formula, space group, system, method, remark, result
ferroelectric orthorhombic HfO₂, -, Si-vacancy pair (Si_Hf–v_Hf), r2SCAN meta-GGA, the host may rearrange around Si_Hf–v_Hf(-2), metastable (−1/−2) charge transition level above the VBM 0.99 eV; metastable (−2/−3) charge transition level above the VBM 1.19 eV
Hg₅I₂, C2/m, -, r2SCAN+rVV10, -, "b-axis hole mass mh,b 0.41 m_e; effective mass of holes at 2° to the ab-plane normal 0.63 m_e; m* of holes at 2° from the a-axis 0.85 m_e"